MACE-MPA-0 (machine-learned potential) gives ScPd4InGa2 (P4/mmm, No. 123) a unit cell volume (8 atoms) of 131.7 Å³.
r²SCAN+rVV10 predicts that Pd2HfTaSe6 (C2/m, No. 12) has a volume of the conventional unit cell (Z = 8) of 1822 Å³ and a volume per atom of 22.78 Å³.
Stillinger-Weber (force field) predicts that ordered Cd0.2Hg0.2Zn0.6S0.6Te0.4 (Cm, No. 8) has a unit cell volume of 499.1 Å³ and a number of atoms in the cell of 20.
HSE gives Zn4GeO6 (P3) a volume of the conventional unit cell of 146.2 Å³ and a number of atoms in the cell of 11.
WC predicts that Hf2TiC3 (I4/mmm, No. 139) has a unit cell volume of 139.5 Å³, a number of formula units Z of 2 and a volume per atom of 11.62 Å³.
rev-vdW-DF2 predicts that ZrSnPt2Se8 (P1, No. 1) has a cell volume of 567.4 Å³, a number of formula units Z of 2 and a volume per atom of 23.64 Å³.
r²SCAN+rVV10 gives PbGeS3 (P21/c, No. 14) a unit cell volume of 497.8 Å³ and a number of atoms in the cell of 20.
r²SCAN predicts that CsMg4Pb2 (R-3m, No. 166) has a cell volume V (hexagonal axes) of 670.5 Å³ and a number of atoms in the cell of 21.